{"compound": "CoNiZnF6", "space_group": "P-31c, #163", "method": "r2SCAN+U", "isochoric heat capacity (50 K) [J/(mol K)]": 27.0, "isochoric heat capacity (100 K) [J/(mol K)]": 85.5, "isochoric heat capacity (200 K) [J/(mol K)]": 162.0, "isochoric heat capacity (298 K) [J/(mol K)]": 191.7, "isochoric heat capacity (600 K) [J/(mol K)]": 215.1, "isochoric heat capacity (1000 K) [J/(mol K)]": 221.4}
{"compound": "Ni2Y6Sb", "space_group": "Immm, #71", "method": "r2SCAN", "energy above hull [meV/atom]": 63, "cohesive energy [eV/atom]": 4.51, "states at Fermi level [per eV per atom]": 0.83, "unenhanced Sommerfeld coefficient [mJ/(mol K²)]": 17.64, "density [g/cm³]": 5.51, "formation energy with spin-orbit coupling [eV/atom]": -0.448}
{"compound": "amorphous Fe63P15Ta14Nb8", "method": "r2SCAN", "remark": "a learned potential made the glass", "vibrational entropy at 300 K [k_B per atom]": 3.64, "zero-point energy [meV/atom]": 37.1}
{"compound": "Au2La3Ge4", "space_group": "C2/m, #12", "method": "r2SCAN", "energy above hull [meV/atom]": 0.0, "cohesive energy [eV/atom]": 4.72, "states at Fermi level [per eV per atom]": 0.49, "unenhanced Sommerfeld coefficient [mJ/(mol K²)]": 10.44, "density [g/cm³]": 8.48, "formation energy with spin-orbit coupling [eV/atom]": -0.944}
{"compound": "AgCuCa2", "space_group": "Amm2, #38", "method": "r2SCAN", "energy above hull [meV/atom]": 20, "cohesive energy [eV/atom]": 2.92, "states at Fermi level [per eV per atom]": 0.56, "unenhanced Sommerfeld coefficient [mJ/(mol K²)]": 5.28, "density [g/cm³]": 4.13}
{"compound": "Co2Ta3Zr", "space_group": "Fmm2, #42", "method": "r2SCAN", "energy above hull [meV/atom]": 64, "cohesive energy [eV/atom]": 6.64, "states at Fermi level [per eV per atom]": 0.87, "unenhanced Sommerfeld coefficient [mJ/(mol K²)]": 12.24, "density [g/cm³]": 13.1, "formation energy with spin-orbit coupling [eV/atom]": -0.143}
{"compound": "Zn8Au3Ca3", "space_group": "Immm, #71", "method": "r2SCAN", "energy above hull [meV/atom]": 55, "cohesive energy [eV/atom]": 2.43, "states at Fermi level [per eV per atom]": 0.41, "unenhanced Sommerfeld coefficient [mJ/(mol K²)]": 13.7, "density [g/cm³]": 7.83, "formation energy with spin-orbit coupling [eV/atom]": -0.421}
{"compound": "AlV2C MAX phase", "space_group": "P6_3/mmc, #194", "lab value": "Sommerfeld coefficient 9.08 mJ/(mol K²) (MAX phase, low-temperature heat capacity)", "method": "PBEsol+DMFT", "electronic heat capacity coefficient γ [mJ/(mol K²)]": 7.200}
{"compound": "chalcopyrite AlAgSe2", "method": "r2SCAN, harmonic, at constant volume", "harmonic heat capacity at 298 K by r2SCAN [J/(mol K)]": 92.4}
{"compound": "ZnIr3V2", "space_group": "P4/mmm, #123", "method": "PBEsol+DMFT", "electronic heat capacity coefficient γ [mJ/(mol K²)]": 16.254}
{"compound": "Ca3UO6", "space_group": "R-3", "method": "r2SCAN", "isochoric heat capacity (50 K) [J/(mol K)]": 25, "isochoric heat capacity (100 K) [J/(mol K)]": 83, "isochoric heat capacity (200 K) [J/(mol K)]": 166, "isochoric heat capacity (298 K) [J/(mol K)]": 203, "isochoric heat capacity (600 K) [J/(mol K)]": 236, "isochoric heat capacity (1000 K) [J/(mol K)]": 244}
{"compound": "C15b Ni5Zr", "method": "r2SCAN", "vibrational entropy (50 K) [J/(mol K)]": 12.0, "vibrational entropy (100 K) [J/(mol K)]": 52.8, "vibrational entropy (200 K) [J/(mol K)]": 127.8, "vibrational entropy (298 K) [J/(mol K)]": 180.6, "vibrational entropy (600 K) [J/(mol K)]": 280.8, "vibrational entropy (1000 K) [J/(mol K)]": 356.4}
{"compound": "NbTi2Te4", "space_group": "C2/m, #12", "system": "ε_biax = +2.25% in the (001) plane", "method": "PBEsol+DMFT", "electronic heat capacity coefficient γ [mJ/(mol K²)]": 39.333}
{"compound": "WB2", "space_group": "R-3m, #166", "lab value": "WB2 (hexagonal): density 12.75 g/cm³", "method": "r2SCAN", "energy above hull [meV/atom]": 28, "cohesive energy [eV/atom]": 7.12, "states at Fermi level [per eV per atom]": 0.30, "unenhanced Sommerfeld coefficient [mJ/(mol K²)]": 2.16, "density [g/cm³]": 12.46, "formation energy with spin-orbit coupling [eV/atom]": -0.316}
{"compound": "RuCuTeO6", "space_group": "C2/c, #15", "method": "r2SCAN", "energy above hull [meV/atom]": 72, "cohesive energy [eV/atom]": 4.22, "states at Fermi level [per eV per atom]": 0.31, "unenhanced Sommerfeld coefficient [mJ/(mol K²)]": 6.48, "density [g/cm³]": 6.37, "formation energy with spin-orbit coupling [eV/atom]": -0.932}
{"compound": "Au5Si", "space_group": "P1, #1", "method": "r2SCAN", "energy above hull [meV/atom]": 51, "cohesive energy [eV/atom]": 3.59, "states at Fermi level [per eV per atom]": 0.23, "unenhanced Sommerfeld coefficient [mJ/(mol K²)]": 3.24, "density [g/cm³]": 15.1, "formation energy with spin-orbit coupling [eV/atom]": 0.032}
{"compound": "InTi4Te8", "space_group": "R-3m", "method": "r2SCAN+rVV10", "energy above hull [meV/atom]": 44, "cohesive energy [eV/atom]": 4.00, "states at Fermi level [per eV per atom]": 0.45, "unenhanced Sommerfeld coefficient [mJ/(mol K²)]": 13.8, "density [g/cm³]": 5.71, "formation energy with spin-orbit coupling [eV/atom]": -0.738}
{"compound": "SnAlAg2Co4", "space_group": "P4/mmm, #123", "system": "1/1 superlattice", "method": "PBEsol+DMFT", "electronic heat capacity coefficient γ [mJ/(mol K²)]": 66.552}
{"compound": "LaNi2Cu2", "space_group": "I4/mmm", "method": "r2SCAN", "energy above hull [meV/atom]": 98, "cohesive energy [eV/atom]": 4.33, "states at Fermi level [per eV per atom]": 0.46, "unenhanced Sommerfeld coefficient [mJ/(mol K²)]": 5.40, "density [g/cm³]": 8.03}
{"compound": "ScNiLaS3", "space_group": "P2_1/m, #11", "method": "r2SCAN", "energy above hull [meV/atom]": 83, "cohesive energy [eV/atom]": 5.49, "states at Fermi level [per eV per atom]": 0.18, "unenhanced Sommerfeld coefficient [mJ/(mol K²)]": 2.46, "density [g/cm³]": 4.74}
{"compound": "B13Fe77Nb10 metallic glass", "method": "r2SCAN", "remark": "a learned potential made the glass", "vibrational entropy at 300 K [k_B per atom]": 3.30, "zero-point energy [meV/atom]": 43.3}
{"compound": "La3Pa2UN6", "space_group": "C2/m", "method": "r2SCAN", "energy above hull [meV/atom]": 5, "cohesive energy [eV/atom]": 6.59, "states at Fermi level [per eV per atom]": 0.47, "unenhanced Sommerfeld coefficient [mJ/(mol K²)]": 13.4, "density [g/cm³]": 10.04, "formation energy with spin-orbit coupling [eV/atom]": -1.720}
{"compound": "RuRh", "space_group": "Pm-3m, #221", "system": "lattice parameters set to RhAl values", "method": "PBEsol+DMFT", "electronic heat capacity coefficient γ [mJ/(mol K²)]": 14.152}
{"compound": "GaCu2SrSi", "space_group": "Imm2, #44", "method": "r2SCAN", "energy above hull [meV/atom]": 82, "cohesive energy [eV/atom]": 3.72, "states at Fermi level [per eV per atom]": 0.36, "unenhanced Sommerfeld coefficient [mJ/(mol K²)]": 4.25, "density [g/cm³]": 5.74}
{"compound": "Sn2Mg5La", "space_group": "Immm, #71", "method": "r2SCAN", "energy above hull [meV/atom]": 77, "cohesive energy [eV/atom]": 2.68, "states at Fermi level [per eV per atom]": 0.38, "unenhanced Sommerfeld coefficient [mJ/(mol K²)]": 7.12, "density [g/cm³]": 4.01, "formation energy with spin-orbit coupling [eV/atom]": -0.304}
{"compound": "CuNiSr", "space_group": "P-6m2, #187", "method": "r2SCAN", "energy above hull [meV/atom]": 107, "cohesive energy [eV/atom]": 3.40, "states at Fermi level [per eV per atom]": 0.51, "unenhanced Sommerfeld coefficient [mJ/(mol K²)]": 3.60, "density [g/cm³]": 5.58}
{"compound": "AlInSc2C", "space_group": "P4/mmm, #123", "method": "r2SCAN", "energy above hull [meV/atom]": 55, "cohesive energy [eV/atom]": 4.91, "states at Fermi level [per eV per atom]": 0.13, "unenhanced Sommerfeld coefficient [mJ/(mol K²)]": 1.50, "density [g/cm³]": 4.76}
{"compound": "Pd6CoFe", "space_group": "P4/mmm, #123", "method": "r2SCAN", "energy above hull [meV/atom]": 36, "cohesive energy [eV/atom]": 4.32, "states at Fermi level [per eV per atom]": 0.67, "unenhanced Sommerfeld coefficient [mJ/(mol K²)]": 12.64, "density [g/cm³]": 10.91}
{"compound": "AlCoRh", "space_group": "Fmmm, #69", "method": "PBEsol+DMFT", "electronic heat capacity coefficient γ [mJ/(mol K²)]": 41.55}
{"compound": "Nb2O3", "space_group": "R-3", "method": "r2SCAN", "isochoric heat capacity (50 K) [J/(mol K)]": 8.0, "isochoric heat capacity (100 K) [J/(mol K)]": 32.5, "isochoric heat capacity (200 K) [J/(mol K)]": 75.0, "isochoric heat capacity (298 K) [J/(mol K)]": 96.0, "isochoric heat capacity (600 K) [J/(mol K)]": 116.0, "isochoric heat capacity (1000 K) [J/(mol K)]": 121.5}
{"compound": "MgPd2Al", "space_group": "P4/mmm", "method": "r2SCAN", "energy above hull [meV/atom]": 10, "cohesive energy [eV/atom]": 4.20, "states at Fermi level [per eV per atom]": 0.37, "unenhanced Sommerfeld coefficient [mJ/(mol K²)]": 3.44, "density [g/cm³]": 7.40}
{"compound": "TiNb2Ga4", "space_group": "I4/mmm", "system": "(101) surface, 12.6 Å film", "method": "PBEsol+DMFT", "electronic heat capacity coefficient γ [mJ/(mol K²)]": 9.373}